Formula, Symmetry, Theory, N(E_F) [per eV per atom]
Pt3Sn, P63/mmc, DFT (r2SCAN), 0.47
K3Pb2NpTe6, C2/m, r2SCAN+rVV10, 0.39